Simulation summary

- triclinic C16H17BrClNO2 (space group P-1, no. 2): r²SCAN+rVV10 conventional cell volume 757.7 Å³, number of atoms in the cell 76, volume per atom 9.970 Å³
- Pb3Si (space group P-4m2): RPBE volume of the unit cell (Z = 1) 153.2 Å³
- cubic GaFeRuCr (space group F-43m, no. 216): SevenNet-0 (machine-learned potential) unit cell volume (Z = 4) 203.2 Å³, volume per atom 12.70 Å³
- Cr6Pt (space group I4/mmm): r2SCAN meta-GGA volume of the conventional unit cell (14 atoms) 190.1 Å³
- cubic zinc(II) sulfide: rSCAN volume of the unit cell 156.3 Å³, number of atoms in the cell 8
- tetragonal Ni3Sb (space group I4/mmm, no. 139): r2SCAN meta-GGA volume of the unit cell 201.4 Å³, number of atoms in the cell 16
- In2Al3As3Sb2 (space group R3m): MACE-MPA-0 (machine-learned potential) volume of the conventional unit cell (hexagonal axes, 30 atoms) 840.4 Å³
- monoclinic Ga3InAs2Sb2 (space group Pm, no. 6): PET-OMAD-S (machine-learned potential) conventional cell volume 215.2 Å³, number of formula units Z 1
- MgGa2WO4Se2 (space group P3m1): r²SCAN+rVV10 volume of the conventional unit cell 140.7 Å³, number of atoms in the cell 10
- orthorhombic FeNi2O3 (space group Immm, no. 71): r2SCAN meta-GGA cell volume V 112.0 Å³, number of formula units Z 2
- rhombohedral calcium carbonate (space group R32, no. 155): HSE06 hybrid DFT cell volume V (hexagonal axes) 189.2 Å³, number of formula units Z 3
- tetragonal MgBaGe (space group P4/nmm, no. 129): r2SCAN meta-GGA unit-cell volume (6 atoms) 172.6 Å³
- orthorhombic molybdenum dioxydichloride (space group Fmm2, no. 42): DFT (PBE) unit cell volume 487.6 Å³, number of atoms in the cell 20
- TiRu2Al5 (space group Pmmm): r²SCAN+rVV10 unit cell volume (Z = 1) 113.7 Å³
- tetragonal Tl2TeCl4I2 (space group I4/m, no. 87): DFT (PBEsol) unit cell volume (18 atoms) 570.9 Å³
- orthorhombic ordered TlBr0.25Cl0.75 (space group Pmmm, no. 47): r²SCAN+rVV10 conventional cell volume 225.5 Å³, number of atoms in the cell 8
- BaP2 (space group I41/amd): DFT (PBEsol) cell volume V (12 atoms) 287.1 Å³, volume per atom 23.92 Å³
- monoclinic CsNa2Be6B5O15 (space group C2, no. 5): r2SCAN meta-GGA unit-cell volume 647.3 Å³, number of formula units Z 2, volume per atom 11.16 Å³
- hexagonal NiY6Ge2 (space group P-62m, no. 189): r2SCAN meta-GGA unit cell volume 227.1 Å³, number of atoms in the cell 9
- Fe3Pb2Ge (space group P-6m2): DFT (PBEsol) cell volume V 103.9 Å³, number of formula units Z 1, volume per atom 17.32 Å³
- Ti2NiAu (space group P4mm): r2SCAN meta-GGA unit cell volume (4 atoms) 60.38 Å³
- tetragonal cadmium(II) selenide (space group P4_2/mnm, no. 136): r2SCAN meta-GGA cell volume (8 atoms) 243.1 Å³
- monoclinic Al2GaCu3Se6 (space group C2, no. 5): r2SCAN meta-GGA unit cell volume 1041 Å³, number of atoms in the cell 48
- Lu2S2Se (space group Immm): DFT (PBEsol) unit cell volume 248.1 Å³, number of atoms in the cell 10, volume per atom 24.81 Å³
- YPd2Al (space group P63/mmc): r²SCAN+SOC volume of the conventional unit cell 149.7 Å³, number of atoms in the cell 8
- Zr3AlO (space group Cmcm): r2SCAN meta-GGA cell volume V (Z = 4) 344.8 Å³
- NbO2F (space group Imma): SevenNet-0 (machine-learned potential) unit cell volume 254.5 Å³, number of atoms in the cell 16, volume per atom 15.90 Å³
- monoclinic Ga14Ca13 (space group C2/m, no. 12): r2SCAN meta-GGA volume of the unit cell 1293 Å³, number of atoms in the cell 54
- tetragonal Sr8As5I (space group I-4, no. 82): r²SCAN+rVV10 unit cell volume 862.4 Å³, number of formula units Z 2, volume per atom 30.80 Å³
- trigonal CrNb4ZrN6 (space group P3m1, no. 156): DFT (PBEsol) cell volume V (12 atoms) 124.1 Å³
- CdInPTe (space group R3m): DFT-LDA conventional cell volume (hexagonal axes, Z = 3) 341.6 Å³, volume per atom 28.47 Å³
- rhombohedral TlLaSe2 (space group R-3m, no. 166): r2SCAN meta-GGA cell volume V (hexagonal axes, 12 atoms) 388.3 Å³